Simulation summary

At the r2SCAN meta-GGA level, a (10-14)-oriented rhombohedral C19Ti12W16 surface [R3m] shows a surface energy of 2.37 J/m2.
According to r2SCAN meta-GGA, a (112)-oriented orthorhombic Ga4GeHfTaZn surface [Pmm2] has a surface energy of 1.40 J/m2.